First-principles data

Li₂CoIn₈ (#123)
functional: DFT (r2SCAN)
volume per atom: 21.8 A^3/atom

CoFe₃Cu (#10)
functional: EAM (force field)
volume per atom: 11.7 A^3/atom